HISS+SOC predicts that wurtzite-kesterite Ag₂ZnSnS₄ (+1.5% biaxial strain in the (001) plane) has a calculated minimum direct energy gap of 2.408 eV, a strain-induced change in total energy of 2.885 meV atom⁻¹ and a ⟨σ∥⟩ (tension positive) of 1.338 GPa.